Simulation summary

## 4H-SiC–a-Y0.8Si0.2O1.6 interface
r²SCAN with hybrid band edges results
remark: a learned potential made the glass; this method failed a lab check: barrier for electrons
Ec(Y0.8Si0.2O1.6) - Ec(4H-SiC): 0.514 eV

## α-Ta(110)/cubic BaSnO3(110)
r²SCAN+rVV10 with HSE06 band edges results
remark: this method failed a lab check: a barrier's change between two metals on one substrate
n-SBH: -0.892 eV
p-SBH: 3.48 eV

## ZrGe–Ge(100) interface
r²SCAN with HSE06 band edges results
n-SBH: 0.52 eV
p-SBH: 0.13 eV

## YSi on InGaP2(110)
r²SCAN with HSE06 band edges results
remark: this method failed a lab check: a barrier's change between two contacts on one III–V crystal; this method failed a lab check: a barrier's change between two nitrides or other such compounds on Si or Ge
n-SBH: 0.53 eV
p-SBH: 1.20 eV

## I4/mcm CoSn2(110) on Pnma BaSi2O5(100)
r²SCAN+rVV10 with HSE06 band edges results
remark: this method failed a lab check: a barrier's change between two metals on one substrate
n-SBH: 2.47 eV
p-SBH: 4.21 eV

## cubic NiAl(110)/monoclinic TiS3(001)
r²SCAN+rVV10 with HSE06 band edges results
remark: this method failed a lab check: a barrier's change between two metals on one substrate
n-SBH: 0.18 eV
p-SBH: 0.91 eV

## Pm-3m PrCd(100) on I4/mmm SrO2(001)
r²SCAN+rVV10 with HSE06 band edges results
remark: this method failed a lab check: a barrier's change between two metals on one substrate; 4f levels left out
n-SBH: 0.33 eV
p-SBH: 4.38 eV

## face-centered cubic Pt(100)/monoclinic ZnAs2(100)
r²SCAN+rVV10 with HSE06 band edges results
remark: this method failed a lab check: a barrier's change between two metals on one substrate
n-SBH: 0.61 eV
p-SBH: 0.27 eV

## single-layer InSe contacted by HfTe2
r²SCAN+rVV10 with HSE06 band edges results
remark: this method failed a lab check: a barrier's change between two contacts, against spectra
n-SBH: 0.817 eV
p-SBH: 1.595 eV

## Er2Pt–SiGe(110) interface
r²SCAN with HSE06 band edges results
remark: this method failed its lab check; 4f levels left out
n-SBH: 0.67 eV
p-SBH: 0.37 eV

## ZrCu5 on AlGaAs2(001)
r²SCAN with HSE06 band edges results
remark: this method failed its lab check
n-SBH: 0.71 eV
p-SBH: 1.03 eV

## Dy–GaAs(100) interface
r²SCAN with HSE06 band edges results
remark: this method failed a lab check: a barrier's change between two contacts on one III–V crystal; this method failed a lab check: a barrier's change between two nitrides or other such compounds on Si or Ge; 4f levels left out
n-SBH: 0.283 eV
p-SBH: 0.943 eV
observed: Dy on GaAs: Schottky barrier for electrons = 0.85 eV (single crystal, (100) face, n-type, I-V)

## Fm-3m Al(110) on P21/c LaVO4(001)
r²SCAN+rVV10 with HSE06 band edges results
remark: this method failed a lab check: a barrier's change between two metals on one substrate
n-SBH: 0.615 eV
p-SBH: 4.50 eV

## Sc3RuC4–In2AsP(110) interface
r²SCAN with HSE06 band edges results
remark: this method failed its lab check
n-SBH: -0.55 eV
p-SBH: 1.30 eV

## MoN on CdS(0001)
r²SCAN with HSE06 band edges results
remark: this method failed a lab check: a barrier's change between two contacts on one III–V crystal; this method failed a lab check: a barrier's change between two nitrides or other such compounds on Si or Ge
n-SBH: 0.22 eV
p-SBH: 1.95 eV

## AuGa2–AlGaSb2(110) interface
r²SCAN with HSE06 band edges results
remark: this method failed a lab check: a barrier's change between two contacts on one III–V crystal; this method failed a lab check: a barrier's change between two nitrides or other such compounds on Si or Ge
n-SBH: 0.402 eV
p-SBH: 0.446 eV

## MnSi on H-terminated diamond(001)
r²SCAN with HSE06 band edges results
remark: this method failed its lab check
n-SBH: 4.93 eV
p-SBH: 0.37 eV

## single-layer α-In2Se3 (tetrahedral In down) contacted by Cu(110)
r²SCAN+rVV10 with HSE06 band edges results
remark: this method failed a lab check: a barrier's change between two contacts, against spectra
n-SBH: 0.183 eV
p-SBH: 1.36 eV

## cubic LaMg2(100)/orthorhombic SiS2(010)
r²SCAN+rVV10 with HSE06 band edges results
remark: this method failed a lab check: a barrier's change between two metals on one substrate
n-SBH: 0.700 eV
p-SBH: 3.18 eV

## Mo2N–Ge(100) interface
r²SCAN with HSE06 band edges results
remark: this method failed its lab check
n-SBH: 0.64 eV
p-SBH: 0.01 eV

## V5Si3 on Si(110), with segregated Sr
r²SCAN with HSE06 band edges results
remark: this method failed its lab check
n-SBH: 0.23 eV
p-SBH: 0.89 eV

## Hf2Pd–6H-SiC(0001) interface
r²SCAN with HSE06 band edges results
remark: this method failed its lab check
n-SBH: 0.63 eV
p-SBH: 2.28 eV

## P63/mmc Pr(0001) on P3221 CaIr2P2(0001)
r²SCAN+rVV10 with HSE06 band edges results
remark: this method failed a lab check: a barrier's change between two metals on one substrate; 4f levels left out
n-SBH: 0.394 eV
p-SBH: 0.277 eV

## orthorhombic ZrGe2(010)/tetragonal Ba2SnO4(001)
r²SCAN+rVV10 with HSE06 band edges results
remark: this method failed a lab check: a barrier's change between two metals on one substrate
n-SBH: 0.97 eV
p-SBH: 3.45 eV